When GaB2Al3Sb6 [P31m] is calculated with PET-OMat-S (machine-learned potential), the conventional cell volume (12 atoms) is 311.7 Å³.